First-principles data

Calculations on C6H8Be2F6N4 (space group C2/c) with r2SCAN+rVV10 yield a mean Bader basin volume (Be) of 1.3 Å³, a mean Bader basin volume (C) of 9.7 Å³, a mean Bader basin volume (N) of 12.1 Å³, a mean Bader basin volume (H) of 3.3 Å³ and a mean Bader basin volume (F) of 15.3 Å³. With r2SCAN, we obtain for Zr7PS12 (space group R-3) a mean Bader basin volume (Zr) of 12.6 Å³, a mean Bader basin volume (P) of 24.2 Å³ and a mean Bader basin volume (S) of 28.9 Å³. Calculations on CuHfSn2S5 (space group Cmc21) with r2SCAN yield a mean Bader basin volume (Cu) of 12.6 Å³, a mean Bader basin volume (Hf) of 12.2 Å³, a mean Bader basin volume (Sn) of 21.5 Å³ and a mean Bader basin volume (S) of 25.0 Å³. Calculations on NaPbZnCl5 (space group C2/c) with r2SCAN+rVV10 yield a mean Bader basin volume (Na) of 8.7 Å³, a mean Bader basin volume (Pb) of 25.6 Å³, a mean Bader basin volume (Zn) of 12.5 Å³ and a mean Bader basin volume (Cl) of 31.6 Å³.